indium titanate in Pnma, No. 62 by r2SCAN meta-GGA → electron effective mass for density of states calculations 0.32 m_0, 300 K effective density of conduction-band states NC 4.5e+18 cm^-3, ΔE to next CB 0.73 eV, mh* 5.3 m_0, density-of-states mass md* for holes 16 m_0, valence-band effective DOS at 300 K 1.6e+21 cm^-3
BeNa₂SiS₄ in I4̄, No. 82 by r2SCAN meta-GGA → electron effective mass for density of states calculations 0.68 m_0, 300 K effective density of conduction-band states NC 1.4e+19 cm^-3, ΔE to next CB 0.30 eV, mh* 1.1 m_0, density-of-states mass md* for holes 1.3 m_0, valence-band effective DOS at 300 K 3.6e+19 cm^-3
SrFe₂O₇B₂ in R32, No. 155 by r2SCAN+U → electron effective mass for density of states calculations 28 m_0, 300 K effective density of conduction-band states NC 3.6e+21 cm^-3, ΔE to next CB (same spin) 0.00 eV, mh* 11 m_0, density-of-states mass md* for holes 12 m_0, valence-band effective DOS at 300 K 9.9e+20 cm^-3
IrPdLiF₆ in P3̄1c, No. 163 by r2SCAN meta-GGA → electron effective mass for density of states calculations 36 m_0, 300 K effective density of conduction-band states NC 5.4e+21 cm^-3, ΔE to next CB (same spin) 0.00 eV, mh* 10 m_0, density-of-states mass md* for holes 18 m_0, valence-band effective DOS at 300 K 1.9e+21 cm^-3
Ca₃Ge(SO₄)₂(OH)₆·3H₂O in P6₃/mmc, No. 194 by r2SCAN meta-GGA → electron effective mass for density of states calculations 0.55 m_0, 300 K effective density of conduction-band states NC 1e+19 cm^-3, ΔE to next CB 1.04 eV, mh* 4.5 m_0, density-of-states mass md* for holes 5.8 m_0, valence-band effective DOS at 300 K 3.5e+20 cm^-3
Tl₂NaKI₄ in P2/m, No. 10 by r2SCAN+rVV10 → electron effective mass for density of states calculations 0.66 m_0, 300 K effective density of conduction-band states NC 1.4e+19 cm^-3, ΔE to next CB 0.26 eV, mh* 0.86 m_0, density-of-states mass md* for holes 0.89 m_0, valence-band effective DOS at 300 K 2.1e+19 cm^-3
MgFeV(P2O7)2 in P1 by r2SCAN+U → electron effective mass for density of states calculations 33 m_0, 300 K effective density of conduction-band states NC 4.8e+21 cm^-3, ΔE to next CB (same spin) 0.01 eV, density-of-states mass md* for holes 21 m_0, valence-band effective DOS at 300 K 2.4e+21 cm^-3, spacing between the uppermost valence band and the next one of like spin 0.30 eV
La₄PN₂Te₂ in C2/m, No. 12 by r2SCAN+rVV10 → electron effective mass for density of states calculations 9.2 m_0, 300 K effective density of conduction-band states NC 7e+20 cm^-3, ΔE to next CB (same spin) 0.70 eV, mh* 2.4 m_0, density-of-states mass md* for holes 4.2 m_0, valence-band effective DOS at 300 K 2.2e+20 cm^-3
AgLaBaS₃ in Cmcm, No. 63 by r2SCAN+rVV10 → electron effective mass for density of states calculations 0.85 m_0, 300 K effective density of conduction-band states NC 2e+19 cm^-3, ΔE to next CB 0.35 eV, mh* 1.2 m_0, density-of-states mass md* for holes 1.3 m_0, valence-band effective DOS at 300 K 3.9e+19 cm^-3
PaTl₂KBr₈ in P2/m, No. 10 by r2SCAN+rVV10 → electron effective mass for density of states calculations 26 m_0, 300 K effective density of conduction-band states NC 3.3e+21 cm^-3, ΔE to next CB 0.20 eV, mh* 2.6 m_0, density-of-states mass md* for holes 2.6 m_0, valence-band effective DOS at 300 K 1e+20 cm^-3
AcH₂I in P3̄m1, No. 164 by r2SCAN+rVV10 → electron effective mass for density of states calculations 1.3 m_0, 300 K effective density of conduction-band states NC 3.8e+19 cm^-3, ΔE to next CB 1.52 eV, mh* 1.7 m_0, density-of-states mass md* for holes 2.5 m_0, valence-band effective DOS at 300 K 1e+20 cm^-3
Sr8ON4 in F-43m by r2SCAN+rVV10 → electron effective mass for density of states calculations 2.1 m_0, 300 K effective density of conduction-band states NC 7.5e+19 cm^-3, ΔE to next CB 0.49 eV, mh* 1.0 m_0, density-of-states mass md* for holes 3.1 m_0, valence-band effective DOS at 300 K 1.4e+20 cm^-3